Computed values

1. Ba1 Cu1 Ni1 Zn1 (R3m, #160): DFT-r2SCAN elastic modulus c11 119 GPa, elastic modulus c12 57.5 GPa, elastic modulus c13 24.1 GPa, elastic modulus c33 88.8 GPa, elastic modulus c44 9.9 GPa, elastic modulus c14 1.6 GPa